Simulation summary

Compound & Space group & Method & Remark & Energy of formation [eV/atom] \\
\hline
Cd5(BO3)3F & Cm & DFT (r2SCAN) & - & -1.97 \\
Zn$_3$SeTe$_2$ & Cc, No. 9 & DFT (PBEsol) & - & -0.48 \\
HgRbKTe & F$\bar{4}$3m, No. 216 & hybrid DFT (HSE06) & - & -0.83 \\
Al$_9$Mn$_2$PbSrBaO$_{20}$ & P1, No. 1 & r2SCAN+U & - & -3.06 \\
FeTcV$_2$ & Fm$\bar{3}$m, No. 225 & DFT (r2SCAN) & - & -0.22 \\
RhNi$_3$Se$_4$ & P$\bar{4}$3m, No. 215 & DFT (r2SCAN) & - & -0.29 \\
PdPtGa4 & P4/mmm & DFT (r2SCAN) & - & -0.53 \\
GaSc$_4$C$_2$Sb & P$\bar{6}$m2, No. 187 & AM05 & doubtful: it includes the strain energy of another functional's geometry & -0.65 \\
TaNaCs$_2$Te$_2$Se$_2$ & C2, No. 5 & DFT (PBEsol) & - & -0.88 \\
Ta$_2$Hf$_2$C$_3$ & C2/m, No. 12 & SG4 & doubtful: it includes the strain energy of another functional's geometry & -0.86 \\
YLuSi2O7 & C2 & DFT (r2SCAN) & - & -3.54 \\
RbCuZrS3 & Cmcm & rVV10 & - & -1.34 \\
HgSnPb$_2$Te$_4$ & R$\bar{3}$m, No. 166 & DFT (r2SCAN) & - & -0.31 \\
Ca$_3$CTe & I4/mmm, No. 139 & DFT (r2SCAN) & - & -0.61 \\
Sr$_5$Si$_2$N$_6$ & C2/m, No. 12 & DFT (r2SCAN) & - & -1.18 \\
C$_{12}$H$_8$Br$_2$N$_4$Ni & Pnnm, No. 58 & r2SCAN+rVV10 & - & 0.01 \\